First-principles data

amorphous O-Ti (33.3 at.% Ti, balance O), titanium-site gold, mean value for the sites sampled by hybrid DFT (HSE06) (remark: this method failed its lab check; a learned potential made the glass) → transition level above valence band (0/-1) 1.13 eV, transition level below conduction band (0/-1) 3.11 eV, transition level above valence band (-1/-2) 2.88 eV, transition level below conduction band (-1/-2) 1.36 eV, transition level above valence band (-2/-3) 2.43 eV, transition level below conduction band (-2/-3) 1.81 eV
corundum-type Mg4Ta2O9 (space group P-3c1, trigonal), oxygen-site fluorine, 6f site at (0.29, 0, 0.25) by hybrid DFT (HSE06) → transition level above valence band (+1/0) 5.35 eV, transition level below conduction band (+1/0) 0.69 eV, transition level above valence band (0/-1) 5.48 eV, transition level below conduction band (0/-1) 0.56 eV